{"formula": "LiPbBiCl6", "sg": "P-31c", "xc": "r2SCAN + spin-orbit coupling", "VB spin splitting [meV]": 0.00, "spin-splitting coefficient αVB [eV Å]": 0.00, "spin-splitting energy ΔE (CB) [meV]": 0.00, "spin-splitting coefficient αCB [eV Å]": 0.00}
{"formula": "TlAgZrCl6", "sg": "P-31c", "xc": "r2SCAN + spin-orbit coupling", "VB spin splitting [meV]": 0.00, "spin-splitting coefficient αVB [eV Å]": 0.00, "spin-splitting energy ΔE (CB) [meV]": 0.00, "spin-splitting coefficient αCB [eV Å]": 0.00}
{"formula": "Li8N2Po", "sg": "I41md", "xc": "r2SCAN + spin-orbit coupling", "VB spin splitting [meV]": 0.00, "spin-splitting energy ΔE (CB) [meV]": 2, "spin-splitting coefficient αCB [eV Å]": 0.14}
{"formula": "KH4F5", "sg": "I41/a", "xc": "r2SCAN + spin-orbit coupling", "VB spin splitting [meV]": 0.00, "spin-splitting coefficient αVB [eV Å]": 0.00, "spin-splitting energy ΔE (CB) [meV]": 0.00, "spin-splitting coefficient αCB [eV Å]": 0.00}
{"formula": "Na2BO2(OH)", "sg": "Pnma", "xc": "r2SCAN + spin-orbit coupling", "VB spin splitting [meV]": 0.00, "spin-splitting coefficient αVB [eV Å]": 0.00, "spin-splitting energy ΔE (CB) [meV]": 0.00, "spin-splitting coefficient αCB [eV Å]": 0.00}
{"formula": "CsAg2Sc3Se6", "sg": "C2/m", "xc": "r2SCAN + spin-orbit coupling", "VB spin splitting [meV]": 0.00, "spin-splitting coefficient αVB [eV Å]": 0.00, "spin-splitting energy ΔE (CB) [meV]": 0.00, "spin-splitting coefficient αCB [eV Å]": 0.00}
{"formula": "In2Sn3F8", "sg": "C2/c", "xc": "r2SCAN + spin-orbit coupling", "VB spin splitting [meV]": 0.00, "spin-splitting coefficient αVB [eV Å]": 0.00, "spin-splitting energy ΔE (CB) [meV]": 0.00, "spin-splitting coefficient αCB [eV Å]": 0.00}
{"formula": "Sr2SiTe2S2", "sg": "P21/m", "xc": "r2SCAN + spin-orbit coupling", "VB spin splitting [meV]": 0.00, "spin-splitting coefficient αVB [eV Å]": 0.00, "spin-splitting energy ΔE (CB) [meV]": 0.00, "spin-splitting coefficient αCB [eV Å]": 0.00}
{"formula": "LaZn3P3", "sg": "P63/mmc", "xc": "r2SCAN + spin-orbit coupling", "VB spin splitting [meV]": 0.00, "spin-splitting coefficient αVB [eV Å]": 0.00, "spin-splitting energy ΔE (CB) [meV]": 0.00, "spin-splitting coefficient αCB [eV Å]": 0.00}
{"formula": "RbSrGaF6", "sg": "P312", "xc": "r2SCAN + spin-orbit coupling", "VB spin splitting [meV]": 0.00, "spin-splitting energy ΔE (CB) [meV]": 0.00}
{"formula": "Y3AlO6", "sg": "R-3", "xc": "r2SCAN + spin-orbit coupling", "VB spin splitting [meV]": 0.00, "spin-splitting coefficient αVB [eV Å]": 0.00, "spin-splitting energy ΔE (CB) [meV]": 0.00, "spin-splitting coefficient αCB [eV Å]": 0.00}
{"formula": "B4CO4", "sg": "I-4", "xc": "r2SCAN + spin-orbit coupling", "VB spin splitting [meV]": 0.00, "spin-splitting energy ΔE (CB) [meV]": 0.00}